DFT results

| formula | symmetry | functional | result |
|---|---|---|---|
| nickel niobium silicide (Ni2NbSi) | Pmn21 | DFT (r2SCAN) | volume of the conventional unit cell 810.9 Å³; number of formula units Z 16 |
| tetragonal rutile vanadium dioxide | - | DFT-PBE | volume of the conventional unit cell (6 atoms) 59.85 Å³ |